r²SCAN+rVV10 predicts that Cs2Zr7CCl18 (R-3) has a calculated band gap of 0.28 eV. r²SCAN predicts that La3Cu4Ga7 (C2/m) has a formation energy of -0.48 eV/atom. r²SCAN+U gives CaNiCoF6 (P42nm) an elastic constant (C11) of 114 GPa, an elastic constant (C12) of 98.0 GPa, an elastic constant (C13) of 77.7 GPa, an elastic constant (C33) of 178 GPa, an elastic constant (C44) of 28.7 GPa and an elastic constant (C66) of 85.2 GPa. r²SCAN+rVV10 with HSE06 band edges gives BaO2(001) grown on cubic LaAlO3(100) a valence offset (film less substrate) of 0.377 eV and a conduction offset (film less substrate) of -0.634 eV. r²SCAN+rVV10 predicts that SrAu3Bi3 (P63/m) has a resistivity times mean free path along worst axis of 103 ×10⁻¹⁶ Ω m². r²SCAN+U gives Ba3CaFe2O9 (P63/mmc) (calculated at 300 K) a median free path (heat carriers) of 15 nm, a median speed (heat carriers) of 2.5 km/s and a median lifetime (heat carriers) of 6.0 ps. r²SCAN gives BaCa2LaNi (P4/mmm) an electrons per atom (filled shells, Ni 3d) of 9.0 and a band centre from the Fermi level (filled shells, Ni 3d) of -1.93 eV. r²SCAN+rVV10 gives Cs4BaSn3Se9 (R3) a nearest neighbours (Sn–Se) of 2.49 Å, a nearest neighbours (Ba–Se) of 3.25 Å and a nearest neighbours (Cs–Se) of 3.69 Å. r²SCAN + spin-orbit coupling gives MnRh4CuIn2 (P4/mmm) an orbital moments (spins along b, Rh) of -0.007 μB and an orbital moments (spins along c, Rh) of -0.005 μB. r²SCAN predicts that GdBiO4 (001) (P21/c) (terminated by O over GdO) has a moment within spheres of topmost atoms (Gd) of 6.83 μB. r²SCAN with HSE06 band edges gives a carbon dopant on an oxygen site in delafossite AgScO2 a transition level below conduction band (+4/+3) of 2.49 eV, a transition level above valence band (0/-1) of 2.32 eV, a transition level below conduction band (0/-1) of 1.19 eV, a transition level above valence band (-1/-2) of 2.77 eV and a transition level below conduction band (-1/-2) of 0.75 eV. r²SCAN+rVV10 with HSE06 band edges gives NaInS2(10-14) grown on Ge(110) a valence offset (film less substrate) of -2.44 eV and a conduction offset (film less substrate) of -0.307 eV. r²SCAN+rVV10 gives C30H18F12N6P2RhS6 (C2/m) a field gradient Vzz (Rh) of -8.71 ×10²¹ V/m², a field gradient's asymmetry (Rh) of 0.08, a field gradient Vzz (P) of -0.169 ×10²¹ V/m² and a field gradient's asymmetry (P) of 0.56. r²SCAN predicts that Sc2FeIn8 (P4/mmm) has a bulk modulus of 66 GPa. r²SCAN+rVV10 predicts that RbBa2PuBr8 (Pmmm) has an energy above hull of 63 meV/atom, a cohesive energy of 3.95 eV/atom, a density of 4.79 g/cm³ and a formation energy with spin-orbit coupling of -2.199 eV/atom. HSE06 + spin-orbit coupling predicts that bismuth copper oxytelluride (P4/nmm) has a undoped conductivity over relaxation time (300 K) of 0.049 ×10¹⁸ per Ω m s, a undoped conductivity over relaxation time (600 K) of 1.4 ×10¹⁸ per Ω m s and a undoped conductivity over relaxation time (900 K) of 5.6 ×10¹⁸ per Ω m s. r²SCAN+U gives Cr2Te4O11 (P21/c) a shear modulus of 35.9 GPa, a Young's modulus of 89.4 GPa, a Poisson ratio of 0.25, a density of 5.10 g/cm³, a hydrostatic bulk modulus of 57.2 GPa and a universal anisotropy index of 0.71. r²SCAN shifted to the HSE06 gap predicts that NaScB14 (Imma) has a calculated onset above band gap of 1.09 eV, an onset of direct absorption at 10 per μm of 2.37 eV, a direct absorption at 589 nm of 0.27 per μm and an efficiency of an ideal solar cell 0.5 μm thick by direct absorption of 9.7 %. r²SCAN gives GaAl3Sb4 (P-43m) a powder d of 91.1 pm/V, a largest d with pump and harmonic polarised alike of 124 pm/V, a refractive index of 3.35 and a Miller ratio of 0.085 pm/V. r²SCAN predicts that Ba2PdCu3Sn4 (P-4m2) has an interband ε2 (0.5 eV) of 58, an interband ε2 (0.75 eV) of 36, an interband ε2 (1 eV) of 25, an interband ε2 (1.25 eV) of 27, an interband ε2 (1.5 eV) of 18 and an interband ε2 (2 eV) of 9.1. r²SCAN+rVV10 gives Zr2TeS3 (C2/m) (calculated at 600 K) a median speed (heat carriers along the worst direction) of 1.3 km/s and a median lifetime (heat carriers along the worst direction) of 21 ps. Boltzmann equation in r²SCAN predicts that PdS (P42/mmc) has a share of the lattice thermal conductivity that is tunnelling between modes at 300 K by the Boltzmann equation in r2SCAN of 0.20 % and a mean width of the phonons, as a share of their frequency, at 300 K by the Boltzmann equation in r2SCAN of 0.37 %. r²SCAN+rVV10 gives C11H18CdO10 (101) (P-1) (terminated by H (out of CdC11H5O5) over half a plane of H, O, 2 H, 2 H, half a plane of H, 2 O, CdC11H4O5 (out of CdC11H5O5) and 3 H) a surface energy of 0.23 J/m2. r²SCAN+U gives V12O29 (P-1) an elastic constant (C45) of -0.1 GPa, an elastic constant (C46) of -0.1 GPa and an elastic constant (C56) of 0.7 GPa.